First-principles data

At the r²SCAN+rVV10 with HSE06 band edges level, a Te antisite on the Ga site (Te_Ga) in chalcopyrite AgGaTe2 shows an unpaired electron count at charge +1 of 0.00, an unpaired electron count at charge 0 of 1 and an unpaired electron count at charge -1 of 0.00.
According to r2SCAN, MgAl4O7 in C2/c, monoclinic has an energy separation ΔE to the next valence band of 0.07 eV.
At the r²SCAN+rVV10 level, AgZn2InS4 in I-4, tetragonal shows a formation enthalpy of -0.76 eV atom⁻¹.
At the r²SCAN with HSE06 band edges level, Be-site Li (Li_Be) in BeSnAsP in I212121, orthorhombic (in the growth that favours it most) shows a formation energy (EF = Eg/2) of 0.73 eV.
At the r2SCAN level, Sr3Pt4In4 in Immm, orthorhombic shows a wavelength of the reflectance dip of 470 nm and a R_min at the reflectivity dip of 40 %.
According to r2SCAN, CoRhSn4 in I4/mcm, tetragonal has a mean Bader effective charge QB of Co of -0.03 e, a mean Bader effective charge QB of Rh of -0.89 e and a mean Bader effective charge QB of Sn of 0.23 e.
According to r2SCAN, Ca2RuAgN in P4/mmm, tetragonal has a B0 of 83 GPa.
According to r2SCAN, NaBaYWO6 in F-43m has a distance between the nearest tungsten and oxygen atoms of 1.92 Å, a distance between the nearest yttrium and oxygen atoms of 2.23 Å, a distance between the nearest barium and oxygen atoms of 2.94 Å and a distance between the nearest sodium and oxygen atoms of 2.94 Å.
At the r²SCAN+rVV10 level, a vertical zirconium diselenide/W0.25Mo0.75Te2 heterostructure of monolayers (remark: unreliable, as it has next to no gap) shows an E_bind of 15.73 meV Å⁻², an interface spacing of 3.624 Å and an interface dipole barrier of 0.206 eV.
According to r2SCAN, AgCu(BF4)2 in P-3m1 (remark: has imaginary modes; without LO-TO splitting) has a highest phonon wavenumber at q = 0 (without LO–TO splitting) of 1127 cm^-1.
According to r²SCAN+rVV10, a LaSbTe(1 0 1) slab in P4/nmm, tetragonal (Te termination above Sb) has a perpendicular relaxation of the outermost tellurium atoms away from the slab's central plane of 0.11 Å.
At the r2SCAN level, CePdIn2 in Cmcm, orthorhombic shows a formation enthalpy of -0.72 eV atom⁻¹.